DFT-PBEsol gives GdCuO2 (P6_3/mmc) a volume of the conventional unit cell of 125.5 Å³ and a number of atoms in the cell of 8.
DFT (r2SCAN) gives BaCoAs2 (Fmm2) a unit cell volume (Z = 8) of 745.9 Å³.
PET-MAD-S 1.6 (machine-learned potential) predicts that Y2In3BN6 (Cm) has a volume of the conventional unit cell of 349.9 Å³ and a number of formula units Z of 2.
rev-vdW-DF2 gives SnMgO2 (P4mm) a cell volume of 210.9 Å³ and a number of formula units Z of 3.
DFT (r2SCAN) gives CuNbN2 (R-3m) a unit cell volume (hexagonal axes, Z = 3) of 148.6 Å³.
r2SCAN+rVV10 predicts that In(IO3)3 (R-3) has a cell volume (hexagonal axes, 78 atoms) of 1150 Å³ and a volume per atom of 14.75 Å³.
PBEsol+D3 predicts that CaF2 (Fm-3m) has a unit-cell volume of 158.8 Å³ and a number of formula units Z of 4.
DFT-PBEsol predicts that Sc2Ti2Ni7Pd5 (I-42m) has a conventional cell volume of 418.9 Å³ and a number of formula units Z of 2.
r2SCAN+rVV10 gives Tl2WO4 (P-3m1) a unit cell volume (Z = 2) of 269.9 Å³.
PET-OMat-S (machine-learned potential) gives Cu2YBiO6 (R3) a cell volume (hexagonal axes) of 351.4 Å³, a number of atoms in the cell of 30 and a volume per atom of 11.71 Å³.
r2SCAN+rVV10 gives CaPtN (Pmmm) a unit-cell volume (12 atoms) of 199.0 Å³.
DFT-PBE predicts that SiSn (P6_3mc) has a volume of the conventional unit cell (4 atoms) of 112.6 Å³.
PET-OMAD-S (machine-learned potential) gives Li2BC2 (I4/mmm) a unit cell volume of 95.38 Å³, a number of formula units Z of 2 and a volume per atom of 9.538 Å³.
DFT (r2SCAN) gives YSc3Ni2 (C2/m) a unit cell volume of 478.1 Å³ and a number of atoms in the cell of 24.
DFT-PBEsol predicts that TaVIr6Al4 (I4/mmm) has a cell volume V of 330.5 Å³ and a number of formula units Z of 2.
DFT (r2SCAN) predicts that Fe13Co3 (P4/mmm) has a unit-cell volume of 184.2 Å³ and a number of atoms in the cell of 16.
DFT (LDA) predicts that TaMo5 (P2/m) has a unit cell volume (6 atoms) of 91.88 Å³.
DFT (r2SCAN) gives Zr5GaSn3 (P63/mcm) a unit-cell volume (18 atoms) of 385.9 Å³ and a volume per atom of 21.44 Å³.
r2SCAN+U predicts that SrNiTeO6 (P312) has a unit cell volume of 118.8 Å³ and a number of formula units Z of 1.
hybrid DFT (HSE06) predicts that Ti2MoGe2 (P4/mbm) has a cell volume of 153.7 Å³ and a number of formula units Z of 2.
DFT (r2SCAN) gives ScHfRuRh (F-43m) a unit cell volume (Z = 4) of 266.9 Å³.
PET-OMat-S (machine-learned potential) predicts that AgSn3 (P4/mmm) has a conventional cell volume of 100.5 Å³ and a number of atoms in the cell of 4.
DFT (r2SCAN) gives Tl5PbSi3 (P2_1/m) a conventional cell volume of 1943 Å³ and a number of formula units Z of 8.
DFT (LDA) predicts that Cd4SeTe3 (P-4m2) has a unit-cell volume of 255.8 Å³ and a number of formula units Z of 1.
DFT (LDA) predicts that Na4SrAs2 (R-3m) has a conventional cell volume (hexagonal axes, Z = 3) of 502.0 Å³.
DFT (r2SCAN) gives Ti4Nb2SnB10S2 (P-3m1) a unit-cell volume of 424.1 Å³, a number of formula units Z of 2 and a volume per atom of 11.16 Å³.
DFT (r2SCAN) gives EuSn2P2 (P-3m1) a volume of the conventional unit cell of 135.8 Å³ and a number of formula units Z of 1.
PBE+D3(BJ) gives ZrSn3S3Se5 (Pm) a cell volume V (Z = 1) of 293.1 Å³.
r2SCAN+rVV10 predicts that TlBa2TaO6 (I4/m) has a unit cell volume of 295.8 Å³, a number of formula units Z of 2 and a volume per atom of 14.79 Å³.
DFT (r2SCAN) predicts that La2AgCuSi2 (P-6m2) has a conventional cell volume of 135.9 Å³, a number of atoms in the cell of 6 and a volume per atom of 22.64 Å³.
r2SCANh predicts that Y8Co4PdSi4I7 (R3m) has a cell volume V (hexagonal axes) of 2022 Å³, a number of formula units Z of 3 and a volume per atom of 28.08 Å³.
MACE-MPA-0 (machine-learned potential) gives MgScCu (Cmcm) a unit-cell volume (Z = 4) of 224.4 Å³ and a volume per atom of 18.70 Å³.